DFT results

Within Boltzmann transport with scattering in proportion to the density of states (r2SCAN's bands fitted to HSE06's, with spin-orbit coupling), Bi1 Sb3 Te6 [#160] (temperature: 300, bands: hse06) is found to have a thermoelectric power of the undoped compound at 300 K, with relaxation time inversely proportional to the density of states of 148 μV K⁻¹.